DFT results

DFT-r2SCAN predicts that BaLa2O2 (I4/mmm) has a cell volume of 347.2 Å³ and a number of formula units Z of 2.
r2SCAN+U+rVV10 predicts that CsW2Cl7 (I4/mmm) has a conventional cell volume of 496.2 Å³ and a number of atoms in the cell of 20.